Crystal, Symmetry, Case, Theory, Phonon frequency below which 50% of the heat is carried for a grain size of 100 nm [cm^-1], Phonon frequency below which 90% of the heat is carried for a grain size of 100 nm [cm^-1]
hexagonal LaHBr2, P6_3/mmc, at a temperature of 600 K, r2SCAN+rVV10, 53, 122
tetragonal BaSrTe2, P4/mmm, at a temperature of 300 K, r2SCAN+rVV10, 57, 85
trigonal BaPtV2O8, P-3, at a temperature of 600 K, DFT-r2SCAN, 61, 516
monoclinic Ca2BiScO6, P2_1/c, at a temperature of 600 K, DFT-r2SCAN, 71, 262
TbPO4, I41/amd, at 600 K, DFT-r2SCAN, 82, 290
MnTiGeO6, P42nm, at 600 K, r2SCAN+U, 134, 332
BaEu2ZnO5, Pnma, at 300 K, DFT-r2SCAN, 54, 244
triclinic Y4Zr3O12, P-1, at a temperature of 600 K, DFT-r2SCAN, 79, 236